At the r2SCAN+rVV10 with HSE06 band edges level, 1L-MoTeSe/1L-tungsten ditelluride shows an electron barrier from WTe2 into MoTeSe of -0.511 eV. At the r2SCAN+rVV10 with HSE06 band edges level, InOBr on CdI2 shows an electron barrier from CdI2 into InOBr of -0.777 eV. According to r2SCAN+rVV10 with HSE06 band edges, 1L-gallium(II) sulfide/1L-hafnium triselenide has an electron barrier from HfSe3 into GaS of 1.11 eV. At the r2SCAN+rVV10 with HSE06 band edges level, Ca(OH)2 on PtS2 shows an electron barrier from PtS2 into Ca(OH)2 of 3.20 eV. At the r2SCAN+rVV10 with HSE06 band edges level, 1L-PtTeSe/1L-hafnium diselenide shows an electron barrier from HfSe2 into PtTeSe of 0.222 eV. At the r2SCAN+rVV10 with HSE06 band edges level, 1L-magnesium iodide/1L-Bi2Te2S shows an electron barrier from Bi2Te2S into MgI2 of 2.38 eV. According to r2SCAN+rVV10 with HSE06 band edges, WS2 on BiOI has an electron barrier from BiOI into WS2 of 0.967 eV. At the r2SCAN+rVV10 with HSE06 band edges level, WSi2N4 on BiBrTe shows an electron barrier from BiBrTe into WSi2N4 of 1.51 eV. At the r2SCAN+rVV10 with HSE06 band edges level, 1L-magnesium thioaluminate/1L-MoTeS shows an electron barrier from MoTeS into MgAl2S4 of 1.79 eV. At the r2SCAN+rVV10 with HSE06 band edges level, 1L-tungsten diselenide/1L-In2Se3-tet shows an electron barrier from In2Se3-tet into WSe2 of 0.449 eV. According to r2SCAN+rVV10 with HSE06 band edges, 1L-lead(II) oxide/1L-In2Se3-tet has an electron barrier from In2Se3-tet into PbO of 2.07 eV.